Calculated properties

With DFT (r2SCAN), we obtain for orthorhombic Ni$_5$Pd in Cmmm (remark: metallic, and in good metals electrons carry most of the heat) a K/μ of 2.28, a longitudinal elastic wave velocity (v$_l$) of 5.83 km s⁻¹, a transverse sound velocity of 3.07 km s⁻¹, an average sound speed v$_{avg}$ of 3.43 km s⁻¹, a θ$_D$ of 454 K and a minimal lattice thermal conductivity (k$_{min}$) of 1.3 W/m·K.
With HSE06 with r2SCAN's spin-orbit shift, we obtain for 1L-GeH/1L-SnS a calculated E$_g$(bottom layer) of 2.126 eV and a calculated E$_g$(top layer) of 1.952 eV.
Calculations on DyNi₄As₂ in No. 136 with DFT (r2SCAN) yield a resistivity ρ at 300 K of 40.0 μΩ cm.
Calculations on triclinic Sr$_{12}$Co$_{10}$O$_{27}$ in P1 with r2SCAN+U yield a mean atoms-in-molecules (AIM) basin volume for Sr of 16.6 Å³, a mean atoms-in-molecules (AIM) basin volume for Co of 8.9 Å³ and a mean atoms-in-molecules (AIM) basin volume for O of 13.5 Å³.
With hybrid DFT (HSE06), we obtain for tetragonal Rb$_4$IrF$_{10}$ in I4/m a calculated band gap in one spin channel of 4.80 eV.
With DFT (r2SCAN), we obtain for orthorhombic PdTe in Imm2 an unscreened plasma energy of the conduction electrons of 3.87 eV, a smallest eigenvalue of the unscreened plasma frequency tensor of 2.81 eV, a lowest plasmon energy of 15.83 eV, a −Re(ε)/Im(ε) at a wavelength of 633 nm of 1.0, a solar absorptivity of the opaque material of 33 % and a visible light transmittance of a 10 nm film of 36 %.
Calculations on Ba4SiSb4 in P42/nmc with r2SCAN+rVV10 yield an EFG V$_{zz}$ (Sb) of 35.4 ×10²¹ V/m², an EFG asymmetry (Sb) of 0.27, a Sb quadrupolar coupling magnitude of 465 MHz and a maximum antimony nuclear quadrupole resonance (NQR) frequency of 138 MHz.
With DFT (r2SCAN), we obtain for rhombohedral Ge$_5$SSe$_3$Te in R3m (pressure: 6 GPa) a ΔV/V of -12.31 %.
Calculations on LaWMoSi2C in Pmmm with DFT (r2SCAN) yield an EFG V$_{zz}$ (Mo) of 16.0 ×10²¹ V/m², an EFG asymmetry (Mo) of 0.44, a Mo quadrupolar coupling magnitude of 8.49 MHz, a maximum molybdenum nuclear quadrupole resonance (NQR) frequency of 2.46 MHz, an EFG V$_{zz}$ (Si) of 1.95 ×10²¹ V/m² and an EFG asymmetry (Si) of 0.09.
With DFT (PBEsol), we obtain for tetragonal GaTaO$_4$ in I4$_1$md a K$_0$ of 222 GPa.
With r2SCAN shifted to the HSE06 gap, we obtain for cubic ordered GaAs$_{0.25}$P$_{0.75}$ in P$\bar{4}$3m a direct absorption coefficient at 589 nm of 0.10 per μm and a limiting efficiency of a 0.5-micrometre-thick solar cell based on the direct absorption spectrum of 11.7 %.
Calculations on rhombohedral RbAcSeTe in R3m (lattice parameters set to KAcSeTe values) with DFT (LDA) yield a calculated energy gap of 1.85 eV.